Within DFT (r2SCAN), YCrO3 (Pnma) is found to have a net magnetic moment of 0.00 μB per formula unit.
Ti3O (titanium oxide) (Cmmm) was studied in DFT (r2SCAN), where its magnetic moment equals 0.00 μB/formula unit.
Within r2SCAN+rVV10, CaSnGe2Se4 (P4/mmm) is found to have a net moment per formula unit of 0.00 μB.
the Fe-Ni compound Fe4Ni (Fmmm) was studied in r2SCAN+rVV10, where its total spin moment equals 11.40 μB/formula unit.
Within r2SCAN+U, RuO4 (ruthenium oxide) (C2/c) is found to have a net magnetic moment of 0.00 μB per formula unit.
Within vdW-DF, the Cr-Nb-Zn compound CrNbZn4 (F-43m) (remark: another spin order may be lower) is found to have a total spin moment of 0.99 μB per formula unit.
Within hybrid DFT (HSE06), LiInC2O6 (C2/c) is found to have a net moment per formula unit of 0.00 μB.
Within DFT (r2SCAN), Al31NbO48 (aluminum niobium oxide) (R3) (remark: the magnetic order is undecided) is found to have a total magnetic moment per formula unit of 2.00 μB.
Within r2SCAN+U+rVV10, LiTiCl3 (F222) is found to have a total magnetic moment per formula unit of 0.00 μB.
KV2Br3Cl3 (Cm) was studied in DFT (LDA) (remark: another spin order may be lower), where its net moment equals 5.00 μB/formula unit.
Within r2SCAN+rVV10, Mg2CrV2O6 (magnesium chromium vanadium oxide) (C2) is found to have a total spin moment per formula unit of 2.00 μB.
Within DFT (r2SCAN), La2BeP4 (I-42d) is found to have a total magnetic moment per formula unit of 0.00 μB.